ZrTiAu₆ (C2/m) by r2SCAN → N(EF) 0.46 per eV per atom
Ta6NbW5 (Immm) by r2SCAN → N(EF) 0.85 per eV per atom
TiMn₃P₂ (C2/m) by r2SCAN → N(EF) 0.44 per eV per atom
Ta5Te8 (C2/m) by r2SCAN+rVV10 → N(EF) 0.38 per eV per atom
YFe₂Ga (Pmma) by r2SCAN → N(EF) 0.53 per eV per atom
SrPd₄Ga₂Al (R3̄m) by r2SCAN → N(EF) 0.46 per eV per atom
CaNbGe (P4/nmm) by r2SCAN → N(EF) 0.53 per eV per atom
Sc₂Zn₃Ga₂ (C2/m) by r2SCAN → N(EF) 0.40 per eV per atom
Na₃CuAs₃ (C2/m) by r2SCAN → N(EF) 0.25 per eV per atom
Ti₄Sn₂CN (P3̄m1) by r2SCAN → N(EF) 0.58 per eV per atom
Ba₃IrIn₃ (C2/m) by r2SCAN → N(EF) 0.61 per eV per atom
Ba₈Bi₅Sb (I4̄) by r2SCAN+rVV10 → N(EF) 1.05 per eV per atom
Ag₃Au₅ (P1̄) by r2SCAN → N(EF) 0.26 per eV per atom
LiMnH₃ (Pmmn) by r2SCAN → N(EF) 0.15 per eV per atom
CaLa₂Si₆ (P6/mmm) by r2SCAN → N(EF) 0.59 per eV per atom
In₃Sn₄Bi (Pmn2₁) by r2SCAN → N(EF) 0.46 per eV per atom